crystal, space group, functional, result
Zr2CO, C2/c, r2SCAN meta-GGA, elastic modulus c46 -7.2 GPa
gold vanadium sulfide AuVS₂, "P6₃/mmc, no. 194", r²SCAN + SOC, vanadium orbital moment m_orb for S ∥ c -0.003 μB; orbital magnetic moment of vanadium with spins along the a axis -0.011 μB